DFT results

- delafossite CuInO2 (R-3m): optB88-vdW cell volume (hexagonal axes) 172.6 Å³, number of formula units Z 3, volume per atom 14.38 Å³
- WOI4 (I4/m): DFT (LDA) cell volume (12 atoms) 340.3 Å³, volume per atom 28.36 Å³